CuGaSeTe (I212121) by r2SCAN meta-GGA → unit cell volume (16 atoms) 392.6 Å³
MnCr2SbO8 (Cmmm) by r2SCAN+U → unit cell volume (24 atoms) 241.7 Å³, volume per atom 10.07 Å³
SrBe2P2 (P-3m1) by MS2 → unit cell volume 86.64 Å³, number of formula units Z 1, volume per atom 17.33 Å³
BaMoSe3 (Pm-3m) by r2SCAN meta-GGA → unit cell volume (Z = 1) 128.1 Å³
Mg2MnO4 (P4122) by r2SCAN+U → unit cell volume (28 atoms) 287.0 Å³
Cs3Fe2Cl9 (R3m) by r2SCAN+rVV10 → unit cell volume (hexagonal axes) 1175 Å³, number of atoms in the cell 42
Ca2PbZrO6 (P21/c) by r2SCAN meta-GGA → unit cell volume (20 atoms) 265.4 Å³, volume per atom 13.27 Å³
HfSnO4 (Cmmm) by r2SCAN meta-GGA → unit cell volume (Z = 2) 148.3 Å³